First-principles data

Al4 As3 Sb1 (P4̄3m) by GGA-PBEsol -> unit cell volume 195.1 Å³, number of formula units Z 1
Ag1 C1 N1 Te1 (Pnnm) by GGA-PBEsol -> unit cell volume (16 atoms) 401.6 Å³, volume per atom 25.10 Å³
Hf2ZrC3 (P-3m1) by GGA-PBEsol -> cell volume V (Z = 1) 74.32 Å³
Mg1 O5 Zr2 (Cmcm) by r²SCAN -> cell volume 431.4 Å³, number of atoms in the cell 32